Computed values

We ran DFT (PBEsol) on GaIn3PAs3 (space group No. 156) and found that its volume of the conventional unit cell is 208.7 Å³ and its number of formula units Z is 1.

We ran DFT (PBE) on InScN2 (space group No. 33) and found that its unit-cell volume is 244.2 Å³ and its number of atoms in the cell is 16.

We ran r2SCAN+rVV10 on SrTeO3·H2O (space group No. 14) and found that its unit cell volume is 431.4 Å³ and its number of formula units Z is 4.

When TaCuF6 (space group No. 148) is calculated with r2SCAN+rVV10, the volume of the unit cell (hexagonal axes) is 316.3 Å³ and the number of atoms in the cell is 24.

We ran r2SCAN+rVV10 on SnIn2K2Se6 (space group No. 12) and found that its volume of the unit cell (22 atoms) is 631.4 Å³.

We ran PET-OMat-S (machine-learned potential) on AlIn3P4 (space group P-43m) and found that its conventional cell volume is 198.9 Å³ and its number of atoms in the cell is 8.

When 1T-tin(IV) selenide is calculated with DFT-LDA, the cell volume (Z = 1) is 73.24 Å³.

When hcp gold (space group No. 194) is calculated with DFT (PBEsol), the volume of the unit cell is 33.99 Å³ and the number of atoms in the cell is 2.

When GaAs (gallium(III) arsenide) is calculated with MS2, the volume of the conventional unit cell (8 atoms) is 179.9 Å³.

We ran MACE-MPA-0 (machine-learned potential) on Na2TeBr4I2 (space group No. 87) and found that its volume of the conventional unit cell is 732.3 Å³ and its number of atoms in the cell is 18.

We ran DFT (PBE) on Ni2CoRu (space group No. 12) and found that its unit cell volume (8 atoms) is 92.29 Å³.

We ran r2SCAN+U on Ti2Cu3F14 (space group No. 2) and found that its unit-cell volume is 307.4 Å³ and its number of formula units Z is 1.

We ran r2SCAN+rVV10 on C14H10Cl2O2 (space group No. 2) and found that its unit cell volume is 570.1 Å³, its number of formula units Z is 2 and its volume per atom is 10.18 Å³.

When LaPo (lanthanum polonide) (space group No. 225) is calculated with HSE06 hybrid DFT, the volume of the conventional unit cell is 288.6 Å³ and the number of formula units Z is 4.

When CsSbO2 (space group No. 15) is calculated with AM05, the unit cell volume is 387.4 Å³ and the number of atoms in the cell is 16.

We ran optB88-vdW on GaAlN2 (space group P3m1) and found that its unit cell volume is 45.21 Å³ and its number of formula units Z is 1.

When Al31Ge16BiS16 (space group No. 3) is calculated with r2SCANh, the volume of the conventional unit cell is 1411 Å³ and the number of atoms in the cell is 64.

When HfIn24As7Se24 (space group No. 1) is calculated with r2SCAN+rVV10, the conventional cell volume (Z = 1) is 1633 Å³.

When SnNbHfC (space group No. 164) is calculated with HSE06 hybrid DFT, the unit-cell volume is 131.7 Å³, the number of formula units Z is 2 and the volume per atom is 16.46 Å³.

We ran r2SCAN meta-GGA on ZnCd2S3 (space group No. 8) and found that its unit-cell volume is 279.7 Å³, its number of atoms in the cell is 12 and its volume per atom is 23.31 Å³.

When SnNi2Sc2S (space group No. 160) is calculated with DFT (PBEsol), the unit cell volume (hexagonal axes, Z = 3) is 302.8 Å³ and the volume per atom is 16.82 Å³.

We ran DFT (PBEsol) on NbSiC2 (space group No. 156) and found that its unit cell volume (12 atoms) is 145.4 Å³.

When Ga3BP4 (space group No. 8) is calculated with r2SCAN meta-GGA, the cell volume V (16 atoms) is 286.8 Å³ and the volume per atom is 17.93 Å³.

We ran r2SCAN meta-GGA on SrRh3C (space group Pm-3m) and found that its conventional cell volume (Z = 1) is 74.60 Å³.

When La12Co6Te (space group Im-3) is calculated with r2SCAN meta-GGA, the volume of the conventional unit cell is 1080 Å³ and the number of formula units Z is 2.

We ran HSE06 hybrid DFT on NiBiTe (space group Pmn21) and found that its cell volume (Z = 2) is 137.6 Å³.

We ran DFT (PBEsol) on TiGe3O8 (space group No. 115) and found that its conventional cell volume is 261.2 Å³ and its number of atoms in the cell is 12.

When LaCuOTe (lanthanum copper oxytelluride) (space group No. 129) is calculated with r2SCAN meta-GGA, the unit-cell volume (Z = 2) is 163.5 Å³.

When CuHfSc2 (space group No. 123) is calculated with PET-OMAD-S (machine-learned potential), the unit cell volume is 77.41 Å³ and the number of atoms in the cell is 4.

We ran HSE06 hybrid DFT on BaNb2O6 (barium metaniobate) (space group No. 70) and found that its cell volume is 1092 Å³ and its number of atoms in the cell is 72.

We ran PET-OMat-S (machine-learned potential) on Mg3SeTe2 (space group P-3m1) and found that its unit cell volume (6 atoms) is 148.3 Å³.

When MgAg2GeTe4 (space group No. 40) is calculated with PET-MAD-S 1.6+D3(BJ) (machine-learned potential), the unit-cell volume (32 atoms) is 1003 Å³.